DFT results

MoN2Ti (space group P4/mmm, #123); MACE-MPA-0 (machine-learned potential); cell volume: 39.16 Å³; number of atoms in the cell: 4
Bi3O2S3 (space group I4/mmm, #139); r2SCAN+D3(BJ); cell volume: 656.3 Å³; number of formula units Z: 4